Computed values

| Crystal | Symmetry | Case | Theory | Remark | Total magnetic moment in charge state +1 [Bohr magnetons] | Total magnetic moment in charge state 0 [Bohr magnetons] |
|---|---|---|---|---|---|---|
| wurtzite gallium mononitride | P6$_{3}$mc, no. 186 | nearest-neighbor O$_\text{N}$–V$_\text{Ga}$ pair | HSE06 | another spin is within 0.1 eV | 1 | 2 |